First-principles data

ZrSe2 on MoTeS | r2SCAN+rVV10 with HSE06 band edges | ΔE_c (top layer relative to the bottom layer) -0.168 eV